* Ruddlesden-Popper Sr2TiO4 [I4/mmm]: PET-MAD-S 1.6 (machine-learned potential) unit cell volume (Z = 2) 190.8 Å³
* Fr2NaAlAs2 [Ibam]: r2SCAN+rVV10 cell volume V 759.8 Å³, number of atoms in the cell 24